Simulation summary

| compound | symmetry | method | ΔE(VB1–VB2) [eV] |
|---|---|---|---|
| Fr2LiGaF6 | No. 164 | r2SCAN | 0.00 |
| CuCl | No. 205 | r2SCAN | 0.00 |
| PBr7 | No. 62 | r²SCAN+rVV10 | 0.00 |
| SrHoIO6 | No. 163 | r2SCAN | 0.00 |